DFT results

We ran DFT (r2SCAN) on rhombohedral YAu₂Al [#166] and found that its cell volume (hexagonal axes, Z = 3) is 242.9 Å³.
We ran r2SCAN+U on Na2CoH2F8 [C2/m] and found that its conventional cell volume (Z = 2) is 275.1 Å³.
When CdPt3 [Pm-3m] is calculated with AM05, the cell volume V (Z = 1) is 62.61 Å³.
We ran SevenNet-0 (machine-learned potential) on tetragonal LaY₄Ag [#123] and found that its volume of the conventional unit cell is 184.0 Å³ and its number of atoms in the cell is 6.
We ran SevenNet-0 (machine-learned potential) on tetragonal V₅W₂Cr [#139] and found that its cell volume V (16 atoms) is 218.7 Å³ and its volume per atom is 13.67 Å³.
When hexagonal Zr₃N [#182] is calculated with DFT-PBEsol, the conventional cell volume (8 atoms) is 142.1 Å³ and the volume per atom is 17.76 Å³.
When tetragonal YScPb [#139] is calculated with DFT (r2SCAN), the unit cell volume (12 atoms) is 326.7 Å³.
We ran DFT-PBEsol on monoclinic MgZn₂Cd₃SeSTe₄ [#8] and found that its unit cell volume (Z = 2) is 697.8 Å³.
When cubic potassium metatantalate is calculated with DFT (r2SCAN), the unit-cell volume (5 atoms) is 63.52 Å³.
We ran DFT-PBEsol on BaCu2P4 [Fddd] and found that its unit-cell volume (56 atoms) is 1110 Å³.
We ran DFT (r2SCAN) on cubic Sr₂NiTaO₆ [#225] and found that its cell volume V (40 atoms) is 482.2 Å³.
We ran PET-OMat-S (machine-learned potential) on Ta2Nb2GeSi [P4mm] and found that its unit cell volume is 102.2 Å³ and its number of formula units Z is 1.
We ran DFT (r2SCAN) on ZnGa2SeSTe2 [P1] and found that its volume of the conventional unit cell (7 atoms) is 186.6 Å³ and its volume per atom is 26.65 Å³.
When tetragonal Pb₅STe₄ [#139] is calculated with AM05, the conventional cell volume is 652.1 Å³, the number of formula units Z is 2 and the volume per atom is 32.60 Å³.
We ran hybrid DFT (HSE06) on tetragonal Y₃CuAg₂ [#123] and found that its unit cell volume is 139.5 Å³ and its number of formula units Z is 1.
When orthorhombic TaPd₂ [#71] is calculated with rVV10, the unit cell volume is 97.83 Å³ and the number of atoms in the cell is 6.
We ran r2SCANh on Sr3Sn2O7 [Cmcm] and found that its cell volume V (Z = 4) is 675.4 Å³.
We ran MACE-MPA-0 (machine-learned potential) on hafnium zirconate [#4] and found that its unit cell volume (12 atoms) is 144.5 Å³.
We ran DFT (r2SCAN) on AcPaC2 [R-3m] and found that its unit cell volume (hexagonal axes, 12 atoms) is 231.8 Å³ and its volume per atom is 19.32 Å³.
When orthorhombic Ru₄GaAl₄Ge [#25] is calculated with DFT (r2SCAN), the cell volume is 271.8 Å³ and the number of formula units Z is 2.
When hexagonal manganous oxide [#194] is calculated with r2SCAN+U, the conventional cell volume is 88.08 Å³ and the number of formula units Z is 4.
We ran DFT (r2SCAN) on MgZrPdIn [F-43m] and found that its volume of the conventional unit cell is 309.1 Å³ and its number of atoms in the cell is 16.
When tetragonal Rb₂ClI [#123] is calculated with PET-OMat-S+D3(BJ) (machine-learned potential), the cell volume V (4 atoms) is 144.6 Å³.
When stishovite (silicon(IV) oxide) is calculated with SevenNet-0 (machine-learned potential), the unit-cell volume (6 atoms) is 48.21 Å³ and the volume per atom is 8.034 Å³.